We ran Boltzmann equation in PET-MAD, on a structure that the potential relaxed and DFT didn't on GaN [F-43m] (temperature: 300, grain: 20) and found that its κ_l,avg (grain size 20 nm, 300 K, MLIP-BTE) is 22.72 W/(m·K).